Computed values

compound, symmetry, system, method, result
GeP, R-3m, at 300 K, r²SCAN+rVV10, "median speed of heat-carrying phonons along the highest-κ direction 2.4 km s⁻¹; median τph (heat carriers, highest-κ direction) 49 ps"
sanbornite (BaO5Si2), -, 300 K, DFT (r2SCAN), "median speed of heat-carrying phonons along the highest-κ direction 2.1 km s⁻¹; median τph (heat carriers, highest-κ direction) 1.7 ps"
monoclinic BaV4O9 (barium vanadium oxide), P2/c, 300 K, r²SCAN+U, "median phonon group velocity (heat-carrying modes, minimum-κ direction) 1.7 km s⁻¹; median τph (heat carriers, lowest-κ direction) 15 ps"
rhombohedral Bi2S3 (bismuth sulfide), R-3m, 300 K, r²SCAN+rVV10, "median phonon group velocity (heat-carrying modes, minimum-κ direction) 1.2 km s⁻¹; median τph (heat carriers, lowest-κ direction) 66 ps"
orthorhombic CdS (cadmium sulfide), Pmmn, 300 K, r²SCAN+rVV10, "median speed of heat-carrying phonons along the highest-κ direction 1.2 km s⁻¹; median τph (heat carriers, highest-κ direction) 17 ps"
monoclinic Cu2ZnF8 (copper zinc fluoride), P2_1/c, 300 K, DFT (r2SCAN), "median phonon group velocity (heat-carrying modes, minimum-κ direction) 1.4 km s⁻¹; median τph (heat carriers, lowest-κ direction) 4.9 ps"
RhF4, Fdd2, at 300 K, DFT (r2SCAN), "median speed of heat-carrying phonons along the highest-κ direction 2.2 km s⁻¹; median τph (heat carriers, highest-κ direction) 13 ps"
monoclinic As2CuO6, C2/m, 300 K, DFT (r2SCAN), "median speed of heat-carrying phonons along the highest-κ direction 3.2 km s⁻¹; median τph (heat carriers, highest-κ direction) 10 ps"
orthorhombic FHoSe, Pnma, 300 K, DFT (r2SCAN), "median phonon group velocity (heat-carrying modes, minimum-κ direction) 1.4 km s⁻¹; median τph (heat carriers, lowest-κ direction) 15 ps"
tetragonal KCeSe4 (potassium cerium selenide), P4/nbm, 300 K, r²SCAN+rVV10, "median speed of heat-carrying phonons along the highest-κ direction 1.6 km s⁻¹; median τph (heat carriers, highest-κ direction) 7.7 ps"
orthorhombic GaO4Sb, Cmmm, 300 K, DFT (r2SCAN), "median phonon group velocity (heat-carrying modes, minimum-κ direction) 2.7 km s⁻¹; median τph (heat carriers, lowest-κ direction) 13 ps"
tetragonal AsCrFeO3Sr2, P4/nmm, 600 K, DFT (r2SCAN), "median phonon group velocity (heat-carrying modes, minimum-κ direction) 2.2 km s⁻¹; median τph (heat carriers, lowest-κ direction) 14 ps"